CuAu-I-type GaSb0.5As0.5
functional: r2SCAN+rVV10
mean linear thermal expansion (100 K): 3.2 ppm/K
mean linear thermal expansion (200 K): 5.8 ppm/K
mean linear thermal expansion (300 K): 6.5 ppm/K
mean linear thermal expansion (400 K): 6.8 ppm/K
mean linear thermal expansion (500 K): 6.9 ppm/K
mean linear thermal expansion (700 K): 7.1 ppm/K

AlTiNi2 (Fm-3m)
functional: r2SCAN
mean linear thermal expansion (100 K): 6.4 ppm/K
mean linear thermal expansion (200 K): 9.8 ppm/K
mean linear thermal expansion (300 K): 10.8 ppm/K
mean linear thermal expansion (400 K): 11.3 ppm/K
mean linear thermal expansion (500 K): 11.5 ppm/K
mean linear thermal expansion (700 K): 11.7 ppm/K

TaTiO4 (I41md)
functional: r2SCAN+U
mean linear thermal expansion (1300 K): 4.9 ppm/K

vanadium monosulfide (P63/mmc)
functional: r2SCAN
mean linear thermal expansion (1000 K): 11.4 ppm/K
mean linear thermal expansion (1300 K): 11.5 ppm/K